Computed values

K5Na3O4 in P-43m was studied in DFT (PBEsol), where its unit-cell volume equals 226.6 Å³ and its number of atoms in the cell equals 12.

Within MACE-MPA-0 (machine-learned potential), FeO12Pb4RuTa2 in I4/mmm is found to have a unit-cell volume of 532.8 Å³ and a number of atoms in the cell of 40.

Within r²SCAN+U, O6RuTi2 in P42/mnm is found to have a unit-cell volume (18 atoms) of 190.1 Å³.

C2GePTi4 in P-6m2 was studied in DFT (PBEsol), where its unit-cell volume equals 101.1 Å³ and its number of formula units Z equals 1.